{"compound": "filled skutterudite Co4SrSb12", "system": "121Sb Mössbauer spectrum", "method": "DFT (r2SCAN)", "Sb Mössbauer isomer shift with respect to InSb [mm/s]": -0.87, "quadrupolar coupling constant at the Sb nucleus [mm/s]": 6.43, "Vzz at the Sb nucleus [×10²¹ V/m²]": -14.7, "EFG asymmetry (Sb)": 0.47}
{"compound": "BaAu4SnSb2", "space_group": "P4/mmm", "system": "121Sb Mössbauer spectrum", "method": "r2SCAN+rVV10", "Sb Mössbauer isomer shift with respect to InSb [mm/s]": -0.36, "quadrupolar coupling constant at the Sb nucleus [mm/s]": -8.01, "Vzz at the Sb nucleus [×10²¹ V/m²]": 18.3, "EFG asymmetry (Sb)": 0.00}